{"compound": "alpha-TiY2O5", "system": "N_O, site 4c at 0.27 0.25 0.38", "method": "r2SCAN with HSE06 band edges", "remark": "further charges may be stable", "ε(2+/3+) − E_v [eV]": 1.07, "E_c − ε(2+/3+) [eV]": 4.12, "acceptor ionization energy (-/0) [eV]": 2.10, "E_c − ε(-/0) [eV]": 3.09}
{"compound": "Sb2S3", "space_group": "R-3m", "experiment": "Sb2S3 (Pnma): band gap = 1.62 eV", "method": "MGGAC", "theoretical band gap [eV]": 0.84}
{"compound": "Y3SeS2", "space_group": "Immm", "method": "r2SCAN meta-GGA", "product of resistivity and electron mean free path along the least favourable axis [×10⁻¹⁶ Ω m²]": 18.9}
{"compound": "AlGaInSb3", "space_group": "Cm", "method": "HSE06 hybrid DFT", "shortest bond length from Sb to its first coordination sphere [Å]": 2.659, "distance from Sb to its farthest first-shell neighbor [Å]": 2.831}